First-principles data

Compound & Space group & Theory & Result \\
\hline
La4N2O3 & Pnnm & SevenNet-l3i5 (machine-learned potential) & unit cell volume 317.9 Å³; number of formula units Z 2 \\
CdMg$_{2}$Cu$_{2}$ & I4/mmm & MS1 & unit cell volume (10 atoms) 182.0 Å³; volume per atom 18.20 Å³ \\
Na$_{2}$InSn & Pmmm & PBEsol & conventional cell volume (4 atoms) 101.5 Å³ \\
NbMn$_{2}$C$_{2}$ & P$\bar{3}$ & PBEsol & unit-cell volume (15 atoms) 148.8 Å³ \\
Au$_{2}$PbP$_{2}$ & Cmcm & PET-OMAD-S (machine-learned potential) & volume of the conventional unit cell (20 atoms) 412.6 Å³ \\
CaBiI & P4/nmm & optB86b-vdW & unit cell volume (6 atoms) 192.9 Å³ \\
ordered MoS$_{0.25}$Se$_{1.75}$ & P3m1 & PET-MAD-S 1.6+D3(BJ) (machine-learned potential) & cell volume V (12 atoms) 243.7 Å³; volume per atom 20.31 Å³ \\
MgNbOsAl & F$\bar{4}$3m & LDA & volume of the conventional unit cell 240.0 Å³; number of atoms in the cell 16 \\
Ga$_{7}$As$_{3}$PSb$_{3}$ & P1 & PET-OMAD-S (machine-learned potential) & conventional cell volume 343.8 Å³; number of formula units Z 1 \\
LaRuGe & P4/nmm & PBEsol & volume of the unit cell (Z = 2) 128.4 Å³; volume per atom 21.41 Å³ \\
SrZrV$_{2}$O$_{8}$ & I$\bar{4}$ & r2SCAN & unit cell volume 283.4 Å³; number of formula units Z 2 \\
Cu$_{3}$O$_{2}$(BO$_{3}$) & P2$_{1}$/c & r2SCAN+U & conventional cell volume (Z = 4) 360.0 Å³ \\
Ba2In & I4/mcm & HSE06 & volume of the unit cell 594.3 Å³; number of formula units Z 4 \\
Lu$_{3}$TaO$_{7}$ & P1 & r2SCAN & unit cell volume 274.1 Å³; number of atoms in the cell 22; volume per atom 12.46 Å³ \\
fluorite-type mercuric fluoride & - & LDA & unit cell volume 162.1 Å³; number of formula units Z 4 \\
Pd3InSb2 & Cmcm & r2SCAN & unit cell volume 487.4 Å³; number of formula units Z 4 \\
Sc2ZrNiIr2Al3 & Amm2 & r2SCAN & unit-cell volume (Z = 2) 298.8 Å³; volume per atom 16.60 Å³ \\
Ir$_{4}$HgGa$_{3}$ & P4/mmm & MACE-MPA-0 (machine-learned potential) & volume of the conventional unit cell (Z = 1) 120.8 Å³; volume per atom 15.10 Å³ \\
Cs$_{2}$ThPbSeS$_{3}$ & Pm & r2SCAN+SOC & cell volume V 265.8 Å³; number of formula units Z 1; volume per atom 33.22 Å³ \\
InSnBi & P$\bar{4}$3m & TM & unit-cell volume 368.0 Å³; number of formula units Z 4 \\
stannite Ag$_{2}$ZnSiSe$_{4}$ & I$\bar{4}$2m & PBEsol & unit cell volume 376.4 Å³; number of atoms in the cell 16 \\
CsLuHfO$_{4}$ & P2$_{1}$/m & r2SCAN & volume of the unit cell 265.2 Å³; number of formula units Z 2 \\
SiSb & P4/nmm & PBEsol & cell volume V 85.72 Å³; number of formula units Z 2; volume per atom 21.43 Å³ \\
Pt$_{3}$Ni$_{3}$Ge$_{2}$Si & Pm & PBEsol & cell volume (9 atoms) 120.0 Å³ \\